Within r²SCAN, without spin-orbit coupling, at 300 K, K₃Se₂S in P6̄2m is found to have a conduction-band density of states effective mass of 0.94 m_e and a hole density-of-states effective mass of 3.33 m_e.
Within r²SCAN, behoite (BeO₂H₂) is found to have a conduction-band density of states effective mass of 0.54 m_e, a hole density-of-states effective mass of 3.95 m_e, a smallest vertical gap to the next band up among states near the conduction band edge of 2.69 eV, a smallest principal value of the conduction-band effective mass tensor of 0.53 m_e, an effective electron mass m_n* in the direction of largest mass of 0.55 m_e and an energy separation between the CBM and the opposite-spin conduction band edge of 0.00 eV.
Within r²SCAN+rVV10, SrY2S4 in Pnma is found to have a conduction-band density of states effective mass of 0.63 m_e, a hole density-of-states effective mass of 1.41 m_e, a smallest vertical gap to the next band up among states near the conduction band edge of 0.25 eV, a smallest principal value of the conduction-band effective mass tensor of 0.34 m_e, an effective electron mass m_n* in the direction of largest mass of 1.13 m_e and an energy separation between the CBM and the opposite-spin conduction band edge of 0.00 eV.